Computed values

gallium nitride by DFT-HSE06 => lowest ω_opt(Γ) (< 0 if imaginary) 144.9 cm-1
1T-NbTe2 (P-3m1) by vdW-DF2 => lowest ω_opt(Γ) (< 0 if imaginary) 95.31 cm-1
Hg₂PoTe (P4/mmm), uniaxial strain ε = +1% along [110] by HSE12 => lowest ω_opt(Γ) (< 0 if imaginary) 17.21 cm-1
TiMoS2Te2 (P3m1), +4.5% shear strain between [11-20] and [0001] by rVV10 => lowest ω_opt(Γ) (< 0 if imaginary) 18.22 cm-1
AgCu₂AuSn₂ (I4mm) by DFT-r2SCAN => lowest ω_opt(Γ) (< 0 if imaginary) 44.85 cm-1
InSb₃P₂As₂ (Cm) by DFT-PBEsol => lowest ω_opt(Γ) (< 0 if imaginary) -34.34 cm-1
C16H22Se8 (P-1) by r2SCAN+D3(BJ) => lowest ω_opt(Γ) (< 0 if imaginary) 33.15 cm-1
CaFeS₂O₈ (C2/m) by DFT-HSE06 => lowest ω_opt(Γ) (< 0 if imaginary) 49.89 cm-1
Cd3MgS2Se2 (R3m) by DFT-HSE06 => lowest ω_opt(Γ) (< 0 if imaginary) 33.00 cm-1
BaHg2 (Imma), on the lattice of BaIn2 by DFT-PBEsol => lowest ω_opt(Γ) (< 0 if imaginary) 25.66 cm-1
CdSnS₂ (C2/m), (001) in-plane biaxial strain of -1.2% by CHGNet 0.3.0 (machine-learned potential) => lowest ω_opt(Γ) (< 0 if imaginary) -125.3 cm-1
CaAg2GaGe (I4mm), on the lattice of SrAg2GaGe by DFT-HSE06 => lowest ω_opt(Γ) (< 0 if imaginary) 43.65 cm-1
CdHg3Te4 (I-42m), at 1 GPa by DFT-PBEsol => lowest ω_opt(Γ) (< 0 if imaginary) 17.79 cm-1
AlBiSe (P21/m), -2.4% uniaxial strain along [010] by rVV10 => lowest ω_opt(Γ) (< 0 if imaginary) 43.73 cm-1
In₄SnO₈ (C2/m), uniaxial strain ε = -1.6% along [001] by DFT-PBEsol => lowest ω_opt(Γ) (< 0 if imaginary) 60.77 cm-1
TiPt2Ga (P63/mmc) by DFT-HSE06 => lowest ω_opt(Γ) (< 0 if imaginary) 43.02 cm-1
Li₄RaSb₂ (R3̄m) by DFT-HSE06 => lowest ω_opt(Γ) (< 0 if imaginary) 59.83 cm-1
In₄NP₂Sb (P4̄m2) by DFT-PBEsol => lowest ω_opt(Γ) (< 0 if imaginary) 33.43 cm-1
Ge₂TeSe₆ (C2/m), using the Sn₂TeSe₆ cell parameters by r2SCAN+rVV10 => lowest ω_opt(Γ) (< 0 if imaginary) 46.07 cm-1
CdZn₃O₄ (P4̄m2) by PET-OMat-S (machine-learned potential) => lowest ω_opt(Γ) (< 0 if imaginary) 67.07 cm-1
MgSe₂ (Pa3̄), using the MgTe₂ cell parameters by DFT-PBEsol => lowest ω_opt(Γ) (< 0 if imaginary) 61.68 cm-1, mean high-frequency relative permittivity 7.074, long-wavelength index of refraction (isotropic average) 2.660, birefringence Δn (n_e − n_o) 0.000
Zr₅Ga (P4/mmm) by DFT-r2SCAN => lowest ω_opt(Γ) (< 0 if imaginary) 73.82 cm-1
NbPd2Sn (Fm-3m) by DFT-PBEsol => lowest ω_opt(Γ) (< 0 if imaginary) 102.7 cm-1
Ta₂TiVC₄ (Pmm2) by DFT-PBEsol => lowest ω_opt(Γ) (< 0 if imaginary) 78.38 cm-1